DFT results

DFT (PBEsol) predicts that BaAl2B2O7 (R32) has a conventional cell volume (hexagonal axes) of 489.6 Å³, a number of atoms in the cell of 36 and a volume per atom of 13.60 Å³.
r²SCAN+U gives Ca2MnAlO6 (P21/c) a unit cell volume of 206.2 Å³ and a number of atoms in the cell of 20.
SevenNet-0 (machine-learned potential) predicts that RbK2NbO4 (I-42m) has a volume of the unit cell of 366.5 Å³ and a number of atoms in the cell of 16.
DFT (PBE) gives ordered AlP0.5As0.5 (Cm) a unit cell volume of 354.4 Å³ and a number of atoms in the cell of 16.
PBE+U predicts that Ag2FeMn3O8 (Pmc21) has a unit cell volume of 306.6 Å³, a number of formula units Z of 2 and a volume per atom of 10.95 Å³.
MACE-MPA-0 (machine-learned potential) gives InGa3AlPAs4 (Cm) a volume of the conventional unit cell of 482.3 Å³ and a number of formula units Z of 2.
r²SCAN+rVV10 gives Ba2SrBr6 (P-3) a volume of the conventional unit cell (9 atoms) of 298.7 Å³.
r²SCAN+rVV10 gives Bi3Ga5O12 (R3c) a unit-cell volume (hexagonal axes, Z = 6) of 1364 Å³ and a volume per atom of 11.37 Å³.